First-principles data

Q: What does MACE-MPA-0 (machine-learned potential) give for Ta<sub>4</sub>Re in R-3m, rhombohedral?
A: The lowest q = 0 optical phonon frequency ν<sub>opt</sub> (minus sign if imaginary) is 132.5 cm^-1.

Task: estimate the PBEsol result for Li2SnO3 in Cmmm (+2.4% uniaxial strain along [100]).
Answer: lowest q = 0 optical phonon frequency ν<sub>opt</sub> (minus sign if imaginary) 213.4 cm^-1

Task: estimate the N12 result for Rb<sub>4</sub>OCl<sub>2</sub> in I4/mmm, tetragonal.
Answer: lowest q = 0 optical phonon frequency ν<sub>opt</sub> (minus sign if imaginary) -110.3 cm^-1

Q: What does PET-OMat-S (machine-learned potential) give for YZrTi2P2 in I4mm (on the lattice of ScZrTi2P2)?
A: The lowest q = 0 optical phonon frequency ν<sub>opt</sub> (minus sign if imaginary) is 152.7 cm^-1.

Task: estimate the r²SCAN result for KLuSe<sub>2</sub> in P-3m1, trigonal (biaxially strained by -2% in the (10-10) plane).
Answer: lowest q = 0 optical phonon frequency ν<sub>opt</sub> (minus sign if imaginary) 87.17 cm^-1, direction-averaged optical dielectric constant 5.045 and direction-averaged n(0) 2.246

Task: estimate the PBEsol result for vacancy-ordered double perovskite cesium titanium(IV) bromide.
Answer: lowest q = 0 optical phonon frequency ν<sub>opt</sub> (minus sign if imaginary) 36.41 cm^-1

Task: estimate the r²SCAN result for Y3Sc2InN6 in C2/m (+1.2% uniaxial strain along [010]).
Answer: lowest q = 0 optical phonon frequency ν<sub>opt</sub> (minus sign if imaginary) -61.12 cm^-1

Q: What does PET-OMAD-S (machine-learned potential) give for CuBr<sub>3</sub> in R-3m, rhombohedral (at the lattice parameters of AgBr<sub>3</sub>)?
A: The lowest q = 0 optical phonon frequency ν<sub>opt</sub> (minus sign if imaginary) is -64.91 cm^-1.

Q: What does rVV10 give for CaMgAsCl in R-3m (at 6 GPa)?
A: The lowest q = 0 optical phonon frequency ν<sub>opt</sub> (minus sign if imaginary) is 89.49 cm^-1.

Task: estimate the r²SCAN result for Al<sub>2</sub>GeS in I-42d, tetragonal (biaxially strained by -0.5% in the (110) plane).
Answer: lowest q = 0 optical phonon frequency ν<sub>opt</sub> (minus sign if imaginary) 103.2 cm^-1

Q: What does HSE06+D3 give for SiBr<sub>2</sub>Cl in C2/m, monoclinic (2 GPa)?
A: The lowest q = 0 optical phonon frequency ν<sub>opt</sub> (minus sign if imaginary) is 25.60 cm^-1.

Q: What does LDA give for Ti<sub>6</sub>Al<sub>2</sub>O in Fm-3m, cubic?
A: The lowest q = 0 optical phonon frequency ν<sub>opt</sub> (minus sign if imaginary) is 173.0 cm^-1.

Q: What does r²SCAN give for tungsten digermanide in I4/mmm, tetragonal?
A: The lowest q = 0 optical phonon frequency ν<sub>opt</sub> (minus sign if imaginary) is 168.0 cm^-1.

Q: What does r²SCAN give for K<sub>2</sub>TeS<sub>2</sub> in Cmc2<sub>1</sub>, orthorhombic (at the lattice parameters of Rb<sub>2</sub>TeS<sub>2</sub>)?
A: The lowest q = 0 optical phonon frequency ν<sub>opt</sub> (minus sign if imaginary) is 39.45 cm^-1.

Q: What does MACE-MPA-0 (machine-learned potential) give for LaAuPdGe2 in I-4m2?
A: The lowest q = 0 optical phonon frequency ν<sub>opt</sub> (minus sign if imaginary) is 35.02 cm^-1.

Task: estimate the PBEsol result for ordered Sn<sub>0.25</sub>Ge<sub>0.75</sub>S<sub>0.5</sub>Se<sub>0.5</sub> in R3m, rhombohedral (3 GPa).
Answer: lowest q = 0 optical phonon frequency ν<sub>opt</sub> (minus sign if imaginary) 48.24 cm^-1

Task: estimate the PBEsol result for ZrTaAlC in P-3m1.
Answer: lowest q = 0 optical phonon frequency ν<sub>opt</sub> (minus sign if imaginary) 68.39 cm^-1, phonon-limited basal-plane resistivity at 300 K 25.97 μΩ·cm, phonon-limited electrical resistivity ρ<sub>c</sub> at 300 K 44.29 μΩ·cm, electron-phonon coupling constant λ 0.396 and electronic mean free path at T = 300 K 8.583 nm

Q: What does r²SCAN give for SrCuAgSnSSe<sub>3</sub> in P1, triclinic?
A: The lowest q = 0 optical phonon frequency ν<sub>opt</sub> (minus sign if imaginary) is 27.47 cm^-1.

Q: What does MACE-MPA-0 (machine-learned potential) give for Pt8B3C in P422 (on the lattice of Fe8B3C)?
A: The lowest q = 0 optical phonon frequency ν<sub>opt</sub> (minus sign if imaginary) is -140.1 cm^-1.

Q: What does rVV10 give for In3GaSe2S2 in Cm?
A: The lowest q = 0 optical phonon frequency ν<sub>opt</sub> (minus sign if imaginary) is 37.89 cm^-1.

Task: estimate the r²SCAN result for chalcopyrite CdSnP2 in I-42d.
Answer: lowest q = 0 optical phonon frequency ν<sub>opt</sub> (minus sign if imaginary) 59.72 cm^-1, lattice thermal conductivity at 300 K, averaged over x, y and z 18.08 W m-1 K-1, lattice contribution to the thermal conductivity normal to the c axis at 300 K 17.80 W m-1 K-1, κ<sub>L</sub> along the c axis at 300 K 18.64 W m-1 K-1 and isotropic average of the lattice thermal conductivity tensor at 300 K in the absence of isotopic disorder 19.01 W m-1 K-1
In experiments on CdSnP2 (I-42d), the thermal conductivity is 14 W/(m K) (chalcopyrite, 300 K).

Task: estimate the LDA result for CaF2-type chromium dioxide.
Answer: lowest q = 0 optical phonon frequency ν<sub>opt</sub> (minus sign if imaginary) 406.3 cm^-1

Task: estimate the HSE06 result for ordered Mg<sub>0.5</sub>Zn<sub>0.5</sub>S<sub>0.75</sub>Te<sub>0.25</sub> in R3m, rhombohedral (biaxially strained by +0.75% in the (0001) plane).
Answer: lowest q = 0 optical phonon frequency ν<sub>opt</sub> (minus sign if imaginary) 35.99 cm^-1

Q: What does PBEsol give for Pd5Zn2Cu in I4/mmm?
A: The lowest q = 0 optical phonon frequency ν<sub>opt</sub> (minus sign if imaginary) is 37.72 cm^-1, the phonon-limited basal-plane resistivity at 300 K is 9.892 μΩ·cm, the phonon-limited electrical resistivity ρ<sub>c</sub> at 300 K is 9.075 μΩ·cm, the electron-phonon coupling constant λ is 0.163 and the electronic mean free path at T = 300 K is 17.80 nm.

Task: estimate the HSE06 result for Ca2ScNbO6 in R-3.
Answer: lowest q = 0 optical phonon frequency ν<sub>opt</sub> (minus sign if imaginary) -95.93 cm^-1

Q: What does PBEsol give for ordered InP<sub>0.4</sub>As<sub>0.4</sub>Sb<sub>0.2</sub> in Imm2, orthorhombic?
A: The lowest q = 0 optical phonon frequency ν<sub>opt</sub> (minus sign if imaginary) is 36.44 cm^-1, the lattice thermal conductivity at 300 K, averaged over x, y and z is 11.15 W m-1 K-1 and the isotropic average of the lattice thermal conductivity tensor at 300 K in the absence of isotopic disorder is 11.18 W m-1 K-1.

Task: estimate the PBEsol result for ScY<sub>3</sub>Ga<sub>2</sub>N<sub>6</sub> in P3m1, trigonal (at the lattice parameters of ScIn<sub>3</sub>Ga<sub>2</sub>N<sub>6</sub>).
Answer: lowest q = 0 optical phonon frequency ν<sub>opt</sub> (minus sign if imaginary) 27.74 cm^-1

Task: estimate the rev-vdW-DF2 result for CsNa2BN2 in I4/mmm.
Answer: lowest q = 0 optical phonon frequency ν<sub>opt</sub> (minus sign if imaginary) 93.31 cm^-1

Q: What does PBEsol give for NbZr<sub>2</sub>SiC<sub>4</sub> in P3m1, trigonal?
A: The lowest q = 0 optical phonon frequency ν<sub>opt</sub> (minus sign if imaginary) is 54.83 cm^-1.

Q: What does GFN1-xTB (tight binding) give for ordered Sn<sub>0.125</sub>Ge<sub>0.125</sub>Si<sub>0.75</sub> in P-42m, tetragonal (biaxially strained by -2.4% in the (001) plane)?
A: The lowest q = 0 optical phonon frequency ν<sub>opt</sub> (minus sign if imaginary) is 52.64 cm^-1.

Q: What does PBEsol give for ordered Ga<sub>0.4</sub>Al<sub>0.6</sub>As in Cm, monoclinic (-2.4% [100] uniaxial strain)?
A: The lowest q = 0 optical phonon frequency ν<sub>opt</sub> (minus sign if imaginary) is 68.20 cm^-1.

Task: estimate the MACE-MPA-0 (machine-learned potential) result for ordered TaW<sub>0.5</sub>Mo<sub>0.5</sub>C<sub>2</sub> in Pmm2, orthorhombic.
Answer: lowest q = 0 optical phonon frequency ν<sub>opt</sub> (minus sign if imaginary) 77.59 cm^-1